r2SCAN with hybrid band edges run on interface between a-Ga0.6Al0.4O1.5 and ML MoS2 (remark: a learned potential made the glass; this method failed its lab check) finished: conduction band discontinuity (insulator relative to the semiconductor) = 0.703 eV, valence band discontinuity (hole barrier) = 2.592 eV
HSE run on ordered CdSe0.2S0.8 (R3m), missing S atom (VS), Wyckoff position 3a (0, 0, 0.25) (remark: further charges may be stable) finished: ε(+2/0) − E_v = 1.05 eV, E_c − ε(+2/0) = 0.66 eV